Computed values

PBEsol predicts that RuPtZnAl (F4̄3m) has a lowest optical-branch frequency at the BZ center (negative for an imaginary mode) of 170.7 cm-1, a total EPC strength λ of 0.115 and a mean free path le of conduction electrons at 300 K of 30.69 nm.

PBEsol gives Ga₆P₂As₃Sb (P4̄m2) (+1% biaxial strain in the (001) plane) a lowest optical-branch frequency at the BZ center (negative for an imaginary mode) of 46.41 cm-1.

r2SCAN predicts that Y₂Ru₃Pt (R3̄m) has a lowest optical-branch frequency at the BZ center (negative for an imaginary mode) of 87.85 cm-1.

PBEsol gives Al₃GaP₂As₂ (Amm2) (+1.6% uniaxial strain along [100]) a lowest optical-branch frequency at the BZ center (negative for an imaginary mode) of 73.77 cm-1.

PBEsol predicts that WRh (Pmma) (remark: doubtful: differences from other cells or methods may come from unequal k-meshes, smearings or other settings) has a lowest optical-branch frequency at the BZ center (negative for an imaginary mode) of 89.81 cm-1.

SevenNet-l3i5 (machine-learned potential) predicts that ScPdCuGe2 (I-4m2) (-2.4% biaxial strain in the (001) plane) has a lowest optical-branch frequency at the BZ center (negative for an imaginary mode) of 75.93 cm-1.

PBEsol gives Ba₂MgIn₃ (Cm) a lowest optical-branch frequency at the BZ center (negative for an imaginary mode) of 57.59 cm-1, a total EPC strength λ of 0.403 and a mean free path le of conduction electrons at 300 K of 4.614 nm.

PBEsol predicts that V4In3 (P6/mmm) (remark: not the ground state; doubtful) has a lowest optical-branch frequency at the BZ center (negative for an imaginary mode) of 15.87 cm-1.

LDA predicts that 1T-TiS2 (P-3m1) (+1% uniaxial strain along [11-20]) has a lowest optical-branch frequency at the BZ center (negative for an imaginary mode) of 188.8 cm-1.

HSE06+D3 gives 3R-molybdenum diselenide (R3m) (+1.5% uniaxial strain along [1-100]) a lowest optical-branch frequency at the BZ center (negative for an imaginary mode) of 176.5 cm-1.

r2SCAN gives K₂TeBr₄I₂ (I4/m) a lowest optical-branch frequency at the BZ center (negative for an imaginary mode) of 18.41 cm-1, an average high-frequency dielectric constant of 4.103, a direction-averaged n(0) of 2.026 and a refractive index difference ne − no of 0.178.

MEAM (force field) predicts that manganese (R3̄m) (+2% biaxial strain in the (0001) plane) has a lowest optical-branch frequency at the BZ center (negative for an imaginary mode) of 78.69 cm-1.